1. BiPb3AgTe5 (R3m), temperature: 600: self-consistent phonons (a learned potential corrected by r2SCAN+rVV10, on DFT's structure as the potential relaxed it when warm) lowest static frequency in the superlattice at 600 K by SCPH in a potential corrected to r2SCAN 6 cm⁻¹, static frequency of the softest mode that doubles the cell at 600 K by SCPH in a potential corrected to r2SCAN 6 cm⁻¹, static frequency of the lowest optical mode at Γ at 600 K by SCPH in a potential corrected to r2SCAN 23 cm⁻¹, static frequency of the lowest optical mode at Γ, if it's polar, at 600 K by SCPH in a potential corrected to r2SCAN 23 cm⁻¹, anharmonicity σ at 600 K by SCPH in a potential corrected to r2SCAN+rVV10 0.51, vibrational free energy at 600 K by SCPH in a potential corrected to r2SCAN -284.7 meV per atom